Computed values

| Compound | Theory | Remark | Result |
|---|---|---|---|
| film of cubic K2Pt (110) on tetragonal InGaAs2 (100) [zincblende (110)] | r²SCAN+rVV10 | - | work of separation 1.06 J/m²; shortest distance across 2.45 Å; interface dipole -2.62 eV |
| film of orthorhombic antiperovskite Sr3SiO (001) on cubic strontium titanate (110) | r²SCAN+rVV10 | - | work of separation 1.09 J/m²; shortest distance across 2.47 Å; interface dipole -1.83 eV |
| I4/mmm In(101) on P63/mmc TlInS2(0001) | r²SCAN+rVV10 | this method failed a lab check: work of separation | work of separation 0.30 J/m² |
| P63/mmc Mg(0001) on P63/mcm Hf5Si3(0001), fit 2 | r²SCAN+rVV10 | - | work of separation 2.23 J/m²; shortest distance across 2.73 Å; contact potential 0.731 eV |
| film of tetragonal Ba2HfS4 (110) on orthorhombic magnesium heptaboride (011) | r²SCAN+rVV10 | - | work of separation 1.39 J/m²; shortest distance across 1.94 Å; interface dipole -0.94 eV |
| Pmc21 AlGaN2(010) [wurtzite (10-10)] on P63mc ZnO(10-10) | r²SCAN+rVV10 | - | work of separation 3.26 J/m²; shortest distance across 1.92 Å; interface dipole 0.0838 eV |
| film of tetragonal zirconium silicon selenide (001) on hexagonal tungsten carbide (10-11), coincidence cell 2 | r²SCAN+rVV10 | - | work of separation 1.89 J/m²; shortest distance across 2.54 Å; contact potential 0.754 eV |
| film of hexagonal titanium (0001) on tetragonal CdZnTe2 (100) [zincblende (110)], coincidence cell 2 | r²SCAN+rVV10 | this method failed a lab check: work of separation | work of separation 2.12 J/m² |
| film of hexagonal cobalt (10-10) on cubic manganese sulfide (100) | r²SCAN+rVV10 | this method failed a lab check: work of separation | work of separation 1.71 J/m² |
| P6/mmm LaCu2(0001) on P21/c Bi2O3(010) | r²SCAN+rVV10 | this method failed a lab check: work of separation | work of separation 2.27 J/m² |
| film of cubic scandium monosulfide (100) on zinc-blende aluminum antimonide (110) | r²SCAN+rVV10 | this method failed a lab check: work of separation | work of separation 0.680 J/m² |
| P63/mmc ZrNi3(0001) on C2/m Y2Si2O7(010) | r²SCAN+rVV10 | this method failed a lab check: work of separation | work of separation 1.46 J/m² |
| film of fluorite-type nickel disilicide (110) on cubic NiMnSb (100) | r²SCAN+rVV10 | - | work of separation 2.80 J/m²; shortest distance across 2.13 Å; contact potential 0.84 eV |
| P-421c Pd4S(100) on Fm-3m Cu(100), fit 3 | r²SCAN+rVV10 | - | work of separation 3.29 J/m²; shortest distance across 2.41 Å; contact potential 0.428 eV |
| film of hexagonal gallium(II) sulfide (0001) on zircon-type gadolinium vanadate (100) | r²SCAN+rVV10 | - | work of separation 0.333 J/m²; shortest distance across 2.92 Å; interface dipole -0.241 eV |
| film of orthorhombic nickel monosilicide (001) on rhombohedral TiNb3O6 (11-20) | r²SCAN+rVV10 | this method failed a lab check: work of separation | work of separation 1.13 J/m² |
| stack of two InSiS3 monolayers | r²SCAN+rVV10 | this method failed a lab check: work of separation | work of separation 0.241 J/m² |
| stack of two NbF4 monolayers | r²SCAN+rVV10 | - | work of separation 0.428 J/m²; gap between the layers' outermost nuclei 0.134 Å |
| film of Td-WTe2 (001) on tetragonal lead tetrafluoride (001) | r²SCAN+rVV10 | this method failed a lab check: work of separation | work of separation 0.55 J/m² |
| film of hexagonal gadolinium indate (10-10) on tetragonal magnesium fluoride (110) | r²SCAN+rVV10 | - | work of separation 1.02 J/m²; shortest distance across 2.04 Å; interface dipole -1.77 eV |
| film of orthorhombic indium vanadate (010) on rhombohedral chromium triiodide (0001) | r²SCAN+rVV10 | - | work of separation 0.18 J/m²; shortest distance across 3.17 Å; interface dipole 0.17 eV |
| film of tetragonal dimolybdenum boride (101) on monoclinic ditellurium pentoxide (001) | r²SCAN+rVV10 | this method failed a lab check: work of separation | work of separation 2.73 J/m² |
| aluminum (001) deposited on hafnium oxide (100) (polar orthorhombic hafnia structure) | r²SCAN+rVV10 | this method failed its lab check | work of separation 1.12 J/m²; work of adhesion (at most twice the metal's surface energy) 1.12 J/m²; contact angle 94 degrees |
| Pm-3m Fe4N(110) on F-43m CdTe(110) | r²SCAN+rVV10 | this method failed a lab check: work of separation | work of separation 1.77 J/m² |